Simulation summary

CrCoP (space group Pnma) was studied in r²SCAN, where its Young's modulus equals 281 GPa.

Within r²SCAN, NaPuW2O8 (space group I-4) is found to have an energy above hull of 0.0 meV/atom, a cohesive energy of 6.24 eV/atom, a density of 7.93 g/cm³ and a formation energy with spin-orbit coupling of -2.628 eV/atom.

N-type conduction in CdBeS<sub>2</sub> (space group I-42d) was studied in r²SCAN + SOC, where its Seebeck coefficient at 300 K (doping 1e+18 per cm³) equals -333 μV/K, its Seebeck coefficient at 300 K (doping 1e+19 per cm³) equals -152 μV/K and its Seebeck coefficient at 300 K (doping 1e+20 per cm³) equals -43 μV/K.

Within r²SCAN, Ba2Ga3Al6 (space group P-62m) is found to have a quadrupole coupling size (Ga) of 4.55 MHz and a highest NQR line (Ga) of 2.39 MHz.